When Ti4FeRh (P4/mmm) is calculated with r2SCAN meta-GGA, the net spin moment is 0.03 μB/atom.
We ran r²SCAN+rVV10 on TlIn2UTe4 (P2/m) and found that its net spin moment is 0.00 μB/atom.
When Ba4PtHgI2 (P2/m) is calculated with r²SCAN+rVV10, the net spin moment is 0.00 μB/atom.
When MnAu8In2 (Immm) is calculated with r2SCAN meta-GGA, the net spin moment is 0.41 μB/atom.
We ran r2SCAN meta-GGA on TaCo8 (I4/mmm) and found that its net spin moment is 1.28 μB/atom.
We ran r²SCAN+rVV10 on SiP2N4S (P-3) and found that its net spin moment is 0.00 μB/atom.
When Ba3MgMo2O9 (C2) is calculated with r²SCAN+U, the net spin moment is 0.00 μB/atom.
When Ba2FeO2F2 (I4/mmm) is calculated with r²SCAN-L, the net spin moment is 0.53 μB/atom.
When Ta3GaN (Pm-3m) is calculated with r2SCAN meta-GGA, the net spin moment is 0.09 μB/atom.
We ran r²SCAN+rVV10 on CoGa2Se3 (P6_3/mmc) and found that its net spin moment is 0.00 μB/atom.
We ran r²SCAN+rVV10 on Sr2RhIr (Cm) and found that its net spin moment is 0.00 μB/atom.
When Ti4FeRh5 (P4/mmm) is calculated with r2SCAN meta-GGA, the net spin moment is 0.34 μB/atom.